Simulation summary

With PBEsol, we obtain for Pt2Ni3Fe4 in Imm2 a volume of the conventional unit cell (18 atoms) of 215.8 Å³.

With PBEsol, we obtain for Ti2LaKO6 in Pmm2 a conventional cell volume of 117.9 Å³ and a number of atoms in the cell of 10.

With HSE06, we obtain for Ti2HfGeO8 in P2/m a volume of the unit cell (12 atoms) of 126.7 Å³.

Calculations on Pb3S2Se in P-3m1 with r2SCAN yield a conventional cell volume (Z = 1) of 165.3 Å³.

With optB86b-vdW, we obtain for InSiS3 in R-3 a unit cell volume (hexagonal axes) of 653.4 Å³ and a number of formula units Z of 6.

With r²SCAN+D3(BJ), we obtain for KCuO in I4/mmm a unit-cell volume of 457.5 Å³ and a number of formula units Z of 8.

With r2SCAN, we obtain for NiIr2 in P-3m1 a volume of the unit cell (3 atoms) of 39.42 Å³.

Calculations on SiC in P3m1 with PBE yield a unit cell volume (Z = 5) of 105.5 Å³.

With PBE, we obtain for Mn4Ca3Ge4 in I-43m a cell volume V (22 atoms) of 419.3 Å³.

With PBEsol, we obtain for Ga2In2ScN5 in Cm a conventional cell volume (20 atoms) of 269.3 Å³.

With PET-OMAD-S (machine-learned potential), we obtain for NaSr2LaSe4 in P2/m a conventional cell volume of 230.6 Å³, a number of atoms in the cell of 8 and a volume per atom of 28.83 Å³.

With r2SCAN, we obtain for PbCa3O5 in P-43m a unit-cell volume (9 atoms) of 146.9 Å³ and a volume per atom of 16.32 Å³.

With SCAN+rVV10, we obtain for Li4BaAs2 in R-3m a cell volume (hexagonal axes, Z = 3) of 427.1 Å³.

Calculations on åkermanite (MgCa2Si2O7) with r2SCAN yield a unit cell volume of 304.6 Å³, a number of formula units Z of 2 and a volume per atom of 12.69 Å³.

With vdW-DF2, we obtain for RhNaRbF6 in P312 a unit cell volume (Z = 1) of 169.2 Å³ and a volume per atom of 18.80 Å³.

Calculations on Fe6TcSi in Cmmm with r2SCAN yield a unit cell volume (64 atoms) of 768.6 Å³ and a volume per atom of 12.01 Å³.